When a film of bcc Li (110) on hexagonal MnSb (10-10), lattice match 2 is calculated with r²SCAN+rVV10, the work of separation (WoS) is 1.87 J/m2, the smallest cross-interface atomic separation is 2.75 Å and the contact potential difference (CPD) is -1.50 eV.